Computed values

| crystal | symmetry | system | method | remark | result |
|---|---|---|---|---|---|
| rubidium lead manganese chloride Rb2PbMnCl6 | #225 | - | hybrid DFT (HSE06) | - | theoretical Eg 4.0 eV |
| zinc aluminum chromium sulfide ZnAlCrS4 | #74 | - | DFT (r2SCAN) | - | magnetic moment per atom 0.0 μB/atom |
| Ca-Au-Zn-Sn compound Ca2Au3ZnSn4 | #115 | - | DFT (r2SCAN) | - | unscreened plasma energy of the conduction electrons 4.48 eV; minimum unscreened plasma energy over polarizations 3.10 eV; energy of the lowest plasmon mode 12.49 eV; solar absorptance of an opaque sample 41 %; luminous transmittance T_lum for a 10 nm thin film 21 %; bandwidth of hyperbolic dispersion 0.00 eV |
| SrAlO(BO3) | #56 | - | DFT (r2SCAN) | - | theoretical Eg 5.4 eV |
| Na2MnSe3 | C2/m | - | DFT (r2SCAN) | - | effective mass mn* for electrons 2° away from [101] 1.2 m_0; effective mass of electrons along the crystallographic b axis 1.8 m_0; effective mass mn* for electrons 6° away from [10−1] 5.5 m_0 |
| CaNi2O3(O2) | #59 | at a temperature of 300 K | r²SCAN+U | - | cubic-to-harmonic force ratio in percent at classical thermal displacements 17; Γ_4ph as a percentage of Γ_total for heat-carrying phonons 10; percentage of lattice thermal conductivity from wave-like tunnelling 3 |
| silver bismuth zirconium selenide Ag3Bi3ZrSe8 | #166 | - | r²SCAN+rVV10 | has imaginary modes | minimum phonon frequency (negative if imaginary) -22 cm-1; high-frequency edge of the phonon DOS 198 cm-1; highest longitudinal-optic mode frequency at the Brillouin zone centre 194 cm-1 |
| 3C-SiC | F-43m | Al on Si's site next to Al on Si's site | hybrid DFT (HSE06) | Al_Si(0) may not be converged | pairing energy (positive = bound) for (Al_Si–Al_Si)⁰ from Al_Si⁰ + Al_Si⁰ 0.01 eV; pairing energy (positive = bound) for (Al_Si–Al_Si)⁻ from Al_Si⁻ + Al_Si⁰ 0.16 eV |
| MgSnP2O7 | #14 | - | DFT (r2SCAN) | - | K0 51 GPa |
| yttrium scandium oxide Y3ScO6 | #148 | missing O atom (VO), at (0.03, 0.21, 0.4), Wyckoff 18f | r²SCAN with HSE06 band edges | further charges may be stable | number of singly occupied orbitals in the +2 charge state 0.00; number of singly occupied orbitals in the +1 charge state 1; number of singly occupied orbitals in the 0 charge state 0.00; number of singly occupied orbitals in the -1 charge state 1 |
| calcium manganese iridium silicide Ca2MnIr4Si3 | #115 | - | r²SCAN + SOC | - | Mn orbital moment for magnetization along the c axis 0.028 Bohr magnetons |
| Ba-Mg-Pt compound Ba2MgPt | #156 | - | r²SCAN+rVV10 | - | E_above_hull 108 meV/atom; cohesion energy 3.55 eV per atom; ρ_calc 5.05 g/cm^3; formation energy with SOC -0.423 eV per atom |